Computed values

[r²SCAN+rVV10 with HSE06 band edges] monoclinic Ca2S5Sb2 [P21/c, no. 14], S_Sb, site 4e at 0.38 0.66 0.95, in the growth that favours it most: midgap formation energy = 1.13 eV
[r²SCAN+rVV10 with HSE06 band edges] tetragonal BaF4Sn, In_Sn: spectral width of the emission at T = 300 K (e⁻ capture, initial q = 0) = 0.66 eV
[strained cells' stresses (r²SCAN+D4)] monoclinic BiScTe3 [C2/c, no. 15], temperature: 600, bands: hse06, carriers: holes, doping: 19: AMSET input longitudinal modulus = 50 GPa
[r²SCAN+rVV10] triclinic AuO3Se [P-1, no. 2]: single-crystal elastic constant C45 = -4.3 GPa, single-crystal elastic constant C46 = -1.5 GPa, single-crystal elastic constant C56 = -5.0 GPa
[r²SCAN] orthorhombic Au3BiSi [Pmn21, no. 31]: principal component of the electric field gradient at the silicon site = -1.45 ×10²¹ V/m², Si quadrupolar asymmetry parameter ηQ = 0.74, principal component of the electric field gradient at the bismuth site = -42.6 ×10²¹ V/m², Bi quadrupolar asymmetry parameter ηQ = 0.36, magnitude of CQ(Bi) = 435 MHz, position of the highest-frequency peak in the bismuth NQR spectrum = 71.8 MHz
[r²SCAN] orthorhombic Nb2Pt3Rh3 [Pmmm, no. 47]: Nb 4d projected DOS at the Fermi level (states/eV per Nb atom) = 0.22, Rh 4d projected DOS at the Fermi level (states/eV per Rh atom) = 0.68, Pt 5d projected DOS at the Fermi level (states/eV per Pt atom) = 0.46
[HSE06] orthorhombic Al3Ga3Ir2Rh4 [Pmmm, no. 47], +1.6% uniaxial strain along [100]: atomic volume = 13.4 Å³/atom
[r²SCAN+U] tetragonal MnMoO6Ta [P42nm, no. 102]: dNN(Mo–O) = 1.91 Å, dNN(Ta–O) = 1.95 Å, dNN(Mn–O) = 2.07 Å
[PET-OMat-S+D3(BJ) (machine-learned potential)] monoclinic Ba2Br7Ca2I [Cm, no. 8]: isotropic shear modulus μ (Hill approximation) = 6.03 GPa, modulus of elasticity (Hill average) = 15.51 GPa, νH = 0.286
[r²SCAN] triclinic GaO3PSe [P1, no. 1]: single-crystal elastic constant C44 = 18.4 GPa, single-crystal elastic constant C55 = 26.7 GPa, single-crystal elastic constant C66 = 21.9 GPa, single-crystal elastic constant C14 = 12.6 GPa, single-crystal elastic constant C15 = -2.5 GPa, single-crystal elastic constant C16 = -2.6 GPa
[r²SCAN] triclinic AsCdP3Si2Zn [P1, no. 1]: atomic volume = 20.7 Å³/atom
[HSE06 + spin-orbit coupling] TlC3H2Se [P-1], electrons: peak relaxation-time-normalized power factor at 300 K = 10 ×10¹⁰ W/(m K² s), peak relaxation-time-normalized power factor at 600 K = 27 ×10¹⁰ W/(m K² s), peak relaxation-time-normalized power factor at 900 K = 40 ×10¹⁰ W/(m K² s)
[HSE06] In6GaN7 [R3], +2.4% uniaxial strain along [1-100]: computed Eg (direct) = 0.631 eV
[r²SCAN] tetragonal Al5As4Sb [I-4, no. 82]: lowest zone-center optical phonon frequency (negative if imaginary) = 105.9 cm-1, direction-averaged lattice contribution to the thermal conductivity at 300 K = 50.05 W m-1 K-1, basal-plane (⊥ c) lattice thermal conductivity at T = 300 K = 49.74 W m-1 K-1, lattice thermal conductivity parallel to c (300 K) = 50.68 W m-1 K-1, directionally averaged lattice thermal conductivity at 300 K without isotope scattering = 50.76 W m-1 K-1
[r²SCAN+rVV10] orthorhombic F3OTa [Cmcm, no. 63], at 600 K: phonon frequency at which cumulative κ_lat reaches 50% of the total = 86 cm-1, phonon frequency at which cumulative κ_lat reaches 90% of the total = 775 cm-1
[r²SCAN] orthorhombic Pr2Pt3 [Cmce, no. 64]: atomic volume = 22.3 Å³/atom